{"compound": "MnMgO3", "space_group": "Pnma, #62", "system": "calculated at 300 K", "method": "r2SCAN+U", "a-axis phonon thermal conductivity κph [W/(m K)]": 6.9, "b-direction phonon thermal conductivity kph [W/(m K)]": 8.1, "κL along c [W/(m K)]": 6.6}
{"compound": "BeMgS2", "space_group": "Cm, #8", "method": "r2SCAN shifted to the HSE06 gap", "n(0)": 2.10, "clamped-ion dielectric permittivity ε(∞)": 4.40, "589 nm refractive index": 2.15, "birefringence in the long-wavelength limit": 0.012, "optical birefringence at 589 nm": 0.014, "reciprocal dispersive power": 28}
{"compound": "PtMgSr3O6", "space_group": "R-3c, #167", "system": "magnesium monovacancy", "method": "r2SCAN with HSE06 band edges", "(0/-1) acceptor level above the valence band [eV]": 1.04, "(0/-1) acceptor level below the conduction band [eV]": 3.45, "(-1/-2) double acceptor level above the valence band [eV]": 1.57, "(-1/-2) double acceptor level below the conduction band [eV]": 2.92}
{"compound": "3R-boron nitride", "method": "r2SCAN meta-GGA", "static dielectric constant κ": 5.0, "measured": "BN (phase not stated): static permittivity 4.15 (283 K, at 100 Hz)"}
{"compound": "AuCoSc4", "space_group": "C2/c, #15", "method": "r2SCAN meta-GGA", "free-carrier plasma energy without interband screening [eV]": 2.06, "lowest of the three principal unscreened plasma energies [eV]": 1.91, "energy of the lowest plasmon mode [eV]": 12.71, "opaque-surface solar absorptance α_sol [%]": 47, "T_lum (film thickness 10 nm) [%]": 29, "width of the photon-energy range with hyperbolic dispersion [eV]": 0.00}
{"compound": "Sb2O2Se", "space_group": "I4/mmm, #139", "method": "r2SCAN meta-GGA", "heat of formation [eV atom⁻¹]": -0.87}
{"compound": "MoCaPb2O6", "space_group": "C2/m, #12", "method": "r2SCAN meta-GGA", "direction-averaged hole mass mh (harmonic mean) [m₀]": 0.753}
{"compound": "Pt3Ge2(100) deposited on Ag(111)", "method": "r2SCAN+rVV10", "work per unit area to separate the interface into two free surfaces [J/m^2]": 2.53, "minimum atom–atom distance between film and substrate [angstrom]": 2.64, "contact potential [eV]": 0.595}
{"compound": "AlTiSi", "space_group": "Cmcm, #63", "method": "r2SCAN meta-GGA", "remark": "metallic, and in good metals electrons carry most of the heat", "electronic thermal conductivity from the Wiedemann–Franz law at 300 K [W/(m K)]": 52, "K/G": 1.29, "longitudinal elastic wave velocity (vl) [km/s]": 8.24, "transverse speed of sound [km/s]": 5.09, "average speed of sound [km/s]": 5.61, "TD [K]": 679, "minimum lattice contribution to the thermal conductivity [W/(m K)]": 1.7}
{"compound": "Ga3In2P3S3", "space_group": "Pmm2, #25", "method": "HSE06 hybrid DFT", "computed bandgap [eV]": 2.16}
{"compound": "BiBa3", "space_group": "P21/m, #11", "method": "r2SCAN+rVV10", "V/N [Å³ per atom]": 52.7}
{"compound": "AuOF", "space_group": "R-3, #148", "system": "chlorine-for-fluorine substitution", "method": "HSE06 hybrid DFT", "(+1/0) donor level above the valence band [eV]": 0.09, "(+1/0) donor level below the conduction band [eV]": 3.13}
{"compound": "AgAu2CuIn2", "space_group": "P3m1", "system": "on the lattice of NiAu2CuIn2", "method": "DFT-LDA", "electronic density of states near the Fermi level (within about 0.2 eV) [states/eV per atom]": 0.235}
{"compound": "ordered Ta0.25Nb0.75Mn2", "space_group": "P1, #1", "method": "r2SCAN meta-GGA", "elastic tensor component C24 [GPa]": 0.7, "elastic tensor component C25 [GPa]": -0.5, "elastic tensor component C26 [GPa]": -2.2, "elastic tensor component C34 [GPa]": 0.4, "elastic tensor component C35 [GPa]": 0.4, "elastic tensor component C36 [GPa]": -0.5}
{"compound": "PaLiBr6", "space_group": "C2/m, #12", "method": "r2SCAN+rVV10", "electron density-of-states effective mass [m₀]": 36, "effective DOS Nc (T = 300 K) [cm^-3]": 5.4e+21, "energy distance from the lowest conduction band to the next [eV]": 0.14, "mh* [m₀]": 2.4, "in-plane hole effective mass [m₀]": 1.9, "density of states effective mass of holes [m₀]": 3.8}
{"compound": "Ti2PuBaO6", "space_group": "P4/mmm, #123", "method": "r2SCAN+U", "Drude plasma energy ħΩ_p [eV]": 2.30, "root-mean-square Fermi velocity [×10⁵ m/s]": 2.75, "ρ0 × λ [×10⁻¹⁶ Ω m²]": 29.3, "ωp,min [eV]": 2.25, "max. plasma freq. [eV]": 2.33, "ρ0λ along the best axis [×10⁻¹⁶ Ω m²]": 28.0}
{"compound": "TiY2K3S6", "space_group": "C2/m, #12", "method": "r2SCAN meta-GGA", "electron density-of-states effective mass [m₀]": 3.5, "effective DOS Nc (T = 300 K) [cm^-3]": 1.7e+20, "energy of the next same-spin conduction band above the lowest conduction band [eV]": 0.03, "mh* [m₀]": 12, "density of states effective mass of holes [m₀]": 14, "effective DOS Nv (T = 300 K) [cm^-3]": 1.3e+21}
{"compound": "Sn4Rh6La", "space_group": "P-6m2, #187", "method": "r2SCAN meta-GGA", "400–700 nm absorption cross section per volume of a sphere in water in the small-particle limit [μm²/μm³]": 16, "700–1350 nm absorption cross section per volume of a sphere in water in the small-particle limit [μm²/μm³]": 4.6}
{"compound": "Cu2Ni2La3Ge2Si2", "space_group": "Immm, #71", "method": "r2SCAN meta-GGA", "DOS at EF [per eV per atom]": 0.53}
{"compound": "Cu2ZrGe2", "space_group": "I4/mmm, #139", "method": "r2SCAN meta-GGA", "elastic tensor component C11 [GPa]": 197, "elastic tensor component C12 [GPa]": 100, "elastic tensor component C13 [GPa]": 104, "elastic tensor component C33 [GPa]": 199, "elastic tensor component C44 [GPa]": 27.6, "elastic tensor component C66 [GPa]": 59.8}
{"compound": "Cu7Y4O16", "space_group": "P-1, #2", "method": "r2SCAN meta-GGA", "incompressibility [GPa]": 151}
{"compound": "In2Ca3Si4", "space_group": "C2/m, #12", "method": "r2SCAN meta-GGA", "average Bader charge of Ca [e]": 1.37, "average Bader charge of In [e]": 0.07, "average Bader charge of Si [e]": -1.06}
{"compound": "CuTi2O10P2", "space_group": "P21/c, #14", "method": "r2SCAN+U", "modulus of elasticity in shear [GPa]": 46, "Young's modulus E [GPa]": 121}
{"compound": "Cd3LiRbO4", "space_group": "Cm, #8", "method": "SevenNet-l3i5+D3(BJ) (machine-learned potential)", "lowest Γ-point phonon frequency excluding acoustic modes (imaginary reported as negative) [cm^-1]": 56.40}
{"compound": "Nb2Rb3S11", "space_group": "P21/c, #14", "method": "r2SCAN+rVV10", "conduction-band effective mass [m₀]": 6.60}
{"compound": "In2S3 (indium sulfide)", "space_group": "I41/amd, #141", "system": "electrons", "method": "r2SCAN with spin–orbit coupling", "maximum PF/τ at 300 K [×10¹⁰ W/(m K² s)]": 1.7, "maximum PF/τ at 600 K [×10¹⁰ W/(m K² s)]": 4.6, "maximum PF/τ at 900 K [×10¹⁰ W/(m K² s)]": 8.8}
{"compound": "Pt4Pd7Ir", "space_group": "P-3m1, #164", "method": "r2SCAN meta-GGA", "first-neighbor distance r(Ir–Pd) [angstrom]": 2.71, "Pd–Pd nearest-neighbor distance [angstrom]": 2.76, "Pt–Pt nearest-neighbor distance [angstrom]": 2.76}
{"compound": "La3Li3Bi4", "space_group": "I-43d", "method": "MACE-MPA-0 (machine-learned potential)", "heat of formation [eV atom⁻¹]": -0.73}
{"compound": "Y6IrO12", "space_group": "R-3", "method": "r2SCANh", "maximum spin magnetic moment on a single atom [μ_B]": 1.733}
{"compound": "Sc2Sr3O6", "space_group": "I4/mmm, #139", "method": "r2SCAN meta-GGA", "unit-cell edge length a [angstrom]": 4.067, "cell parameter along the c axis [angstrom]": 20.11, "ρ [g cm⁻³]": 4.479, "mean NN distance [angstrom]": 2.143, "shortest center-to-vertex distance in the Sc coordination polyhedron [angstrom]": 1.960, "maximum distance from Sc to its first-shell neighbors [angstrom]": 2.069}
{"compound": "CoNiInSb", "space_group": "Pmma", "system": "-3% biaxial strain in the (100) plane", "method": "MACE-MPA-0 (machine-learned potential)", "ΔE vs. the undeformed cell [meV/atom]": 14.08, "average in-plane stress (tensile positive) [GPa]": -4.168}
{"compound": "GaLaPoO6", "space_group": "P-31c, #163", "method": "r2SCAN meta-GGA", "ΔE_hull [meV/atom]": 32, "cohesive energy per atom [eV atom⁻¹]": 4.87, "ρ [g cm⁻³]": 6.72, "spin-orbit-corrected formation energy per atom [eV atom⁻¹]": -1.903}